Calculated properties

Calculations on orthorhombic perovskite BTO with rigid-ion Morse (force field) (remark: doubtful) yield a unit-cell volume of 128.3 Å³ and a number of atoms in the cell of 10.

With r2SCAN meta-GGA, we obtain for tetragonal potassium sodium aluminum telluride (KNaAl2Te4) (P4/mcc, no. 124) a unit cell volume of 496.5 Å³ and a number of formula units Z of 2.

With DFT (PBEsol), we obtain for cubic zirconium germanide (Zr3Ge) (Pm-3n, no. 223) a unit cell volume (Z = 2) of 158.3 Å³.

Calculations on tetragonal Hf-Rh-Ag-Au compound Hf8Rh2AgAu (I4/mmm, no. 139) with PET-MAD-S 1.6 (machine-learned potential) yield a cell volume of 468.4 Å³ and a number of atoms in the cell of 24.

With BLYP, we obtain for tetragonal cesium calcium magnesium arsenide (Cs2CaMgAs2) (P-4m2, no. 115) a volume of the conventional unit cell of 224.8 Å³ and a number of formula units Z of 1.

Calculations on ScRhAu4 (C2/m) with PET-OMAD-S (machine-learned potential) yield a cell volume V (12 atoms) of 198.0 Å³.

Calculations on monoclinic GeSiO4 (P2/c, no. 13) with r2SCAN meta-GGA yield a unit cell volume of 100.7 Å³, a number of formula units Z of 2 and a volume per atom of 8.391 Å³.

With SOGGA, we obtain for tetragonal Sc-Hf-Ga compound ScHfGa6 (P4/mmm, no. 123) a volume of the unit cell (8 atoms) of 130.6 Å³.

Calculations on monoclinic nickel palladium silver oxide (NiPdAg2O4) (P2/m, no. 10) with r²SCAN+rVV10 yield a unit cell volume (Z = 1) of 98.88 Å³.

With r²SCAN+U, we obtain for monoclinic LiMgFeV2O8 (Cm, no. 8) a unit cell volume of 294.6 Å³ and a number of formula units Z of 2.

Calculations on monoclinic iron dioxide (P2/c, no. 13) with r²SCAN+U yield a cell volume (12 atoms) of 115.2 Å³.

Calculations on monoclinic CsAg(SeO4)2 (C2/m, no. 12) with r2SCAN meta-GGA yield a unit cell volume of 406.1 Å³ and a number of formula units Z of 2.

With PBE+D3(BJ), we obtain for 3R-molybdenum disulphide (R3m, no. 160) a unit cell volume (hexagonal axes, Z = 3) of 154.4 Å³.

With DFT (PBEsol), we obtain for tetragonal Nb5H4S2 (I4/mmm, no. 139) a conventional cell volume (22 atoms) of 252.1 Å³.

Calculations on hexagonal Rb-Sn-Bi compound RbSnBi (P6_3mc, no. 186) with r²SCAN+rVV10 yield a unit cell volume of 240.5 Å³ and a number of formula units Z of 2.

With r2SCAN meta-GGA, we obtain for hexagonal hafnium ruthenium aluminum silicide (Hf3RuAl3Si2) (P-62m, no. 189) a unit cell volume (Z = 1) of 148.0 Å³.

Calculations on monoclinic Sb3O4Cl (P2/c, no. 13) with r2SCAN meta-GGA yield a cell volume V of 293.4 Å³, a number of atoms in the cell of 16 and a volume per atom of 18.34 Å³.

Calculations on hexagonal Mn-Ni compound MnNi5 (P-6m2, no. 187) with OFR2 (remark: doubtful) yield a unit cell volume (Z = 1) of 63.05 Å³ and a volume per atom of 10.51 Å³.

With DFT (PBEsol), we obtain for monoclinic cesium rubidium lanthanum silicide (CsRbLa2Si8) (C2, no. 5) a unit cell volume of 564.8 Å³ and a number of formula units Z of 2.

Calculations on MgBi2F8 (C2/m) with HSE06+D3(BJ) yield a unit cell volume of 309.8 Å³ and a number of formula units Z of 2.

Calculations on KPdP (P4/mmm) with r2SCAN meta-GGA yield a unit cell volume of 196.4 Å³ and a number of atoms in the cell of 6.

Calculations on orthorhombic holmium yttrium ruthenium boride (HoYRu2B4) (Pmc2_1, no. 26) with r2SCAN meta-GGA yield a volume of the conventional unit cell of 197.6 Å³ and a number of atoms in the cell of 16.

With r²SCAN+rVV10, we obtain for orthorhombic Ba2AgC12Bi2 (Pmma, no. 51) a volume of the unit cell (34 atoms) of 618.1 Å³ and a volume per atom of 18.18 Å³.

Calculations on monoclinic tantalum niobium carbide (Ta3NbC) (C2/m, no. 12) with r2SCAN meta-GGA yield a cell volume (Z = 4) of 312.6 Å³.

Calculations on LuAu3As2 (C2/m) with DFT (PBEsol) yield a unit cell volume of 471.4 Å³ and a number of formula units Z of 4.

With MACE-MPA-0 (machine-learned potential), we obtain for WGaP (C2) a conventional cell volume (18 atoms) of 257.6 Å³.

Calculations on Y2CdF8 (P21/c) with r2SCAN meta-GGA yield a unit-cell volume (22 atoms) of 290.6 Å³ and a volume per atom of 13.21 Å³.

Calculations on hcp rubidium with r2SCAN meta-GGA yield a cell volume (2 atoms) of 190.4 Å³.

With BEEF-vdW, we obtain for tetragonal Al4CN2O (I-42m, no. 121) a cell volume V of 177.0 Å³, a number of atoms in the cell of 16 and a volume per atom of 11.06 Å³.

With PET-OMat-S (machine-learned potential), we obtain for tetragonal barium molybdenum sulfide (BaMoS4) (I4_1/a, no. 88) a unit-cell volume (24 atoms) of 698.3 Å³.

With DFT (PBEsol), we obtain for Ag2CdGeS3Se (Cm) a volume of the unit cell (16 atoms) of 368.7 Å³.

With r²SCAN+U, we obtain for rhombohedral silver plutonium fluoride (AgPuF6) (R-3, no. 148) a volume of the unit cell (hexagonal axes) of 442.3 Å³ and a number of formula units Z of 3.